First-principles data

r2SCAN+rVV10 gives orthorhombic CuK<sub>2</sub>P (space group Cmcm, no. 63) (at 300 K) a frequency below which heat is carried (50%) of 51 cm-1 and a frequency below which heat is carried (90%) of 123 cm-1.